First-principles data

r2SCAN+D3(BJ) predicts that a nanosheet of BiNO4 (Aem2, #39) (2-layer) has an energy of cleavage of 0.3 J m-2. PET-MAD-S 1.6+D3(BJ) (machine-learned potential) predicts that a nanosheet of ScTeI (Pmmn, #59) (1L nanosheet) has an energy of cleavage of 0.2 J m-2. r2SCAN+D3(BJ) gives a nanosheet of ZrS2Br2 (C2/m, #12) (3-layer) an energy of cleavage of 0.2 J m-2. HSE06+D3 predicts that a sheet of SiAsS (P-1) (4 layers) (remark: doubtful: the cell may not be fully relaxed) has an energy of cleavage of 0.2 J m-2.